DFT results

1. Tl2IrBr5 (space group P4/mmm): DFT (PBEsol) cell volume V (Z = 1) 250.9 Å³
2. tetragonal tin(II) oxide: DFT (LDA) cell volume V 65.17 Å³, number of formula units Z 2
3. SrBeBiH (space group P-3m1): DFT (r2SCAN) cell volume V (Z = 2) 163.6 Å³
4. AuCoCl₃ (space group Cmc2₁, No. 36): rev-vdW-DF2 cell volume V (Z = 4) 437.0 Å³, volume per atom 21.85 Å³